DFT results

r2SCAN gives Rb3H3P2O8 (space group C2/m, no. 12) an effective mass of electrons at an angle of 14° to [10−1] of 0.46 m0, an electron effective mass m_e* along the b direction of 0.49 m0 and an effective mass of electrons at an angle of 7° to [101] of 0.50 m0.

r2SCAN+U predicts that FeMoO4Cl (space group P4/nmm, no. 129) has a Néel transition temperature of 46 K, a T_MF of 86 K, a Weiss temperature of -99 K, an energy width of the spin-wave spectrum of 9.3 meV, a fastest spin-wave speed of 6.1 km/s and a min. magnon speed of 2.5 km/s. In the lab, it shows a Néel temperature of 70 K (tetragonal layered, approximate, neutron powder diffraction).

r2SCAN+rVV10 shifted to the HSE06 gap gives C10H16N10OS2 (space group P-1, no. 2) a direct-transition absorption onset at α = 1 × 10⁴ cm⁻¹ of 3.21 eV, a calculated absorption edge offset above E_g of 0.06 eV, a direct-transition absorption onset at α = 10 × 10⁴ cm⁻¹ of 3.28 eV, an α_dir(589 nm) of 0.00 per μm and a η_max of an ideal 0.5 μm thick solar cell (direct transitions only) of 2.7 %.

r2SCAN gives NaGaP (space group C2/m, no. 12) an E_above_hull of 0.0 meV per atom, a cohesion energy of 2.94 eV/atom and a calculated density of 3.21 g/cm³.